Computed values

Task: estimate the r2SCAN+rVV10 result for MnSeS [F-43m].
Answer: unit-cell volume (Z = 16) 937.0 Å³

Q: What does DFT-PBEsol give for WHf3O8 [Pmmm]?
A: The unit cell volume (12 atoms) is 124.4 Å³.

Task: estimate the MACE-MPA-0 (machine-learned potential) result for RbLiS [P-6m2].
Answer: cell volume V (Z = 1) 77.84 Å³ and volume per atom 25.95 Å³

Task: estimate the r2SCAN+rVV10 result for GdIBr [P6_3mc].
Answer: cell volume 198.8 Å³ and number of atoms in the cell 6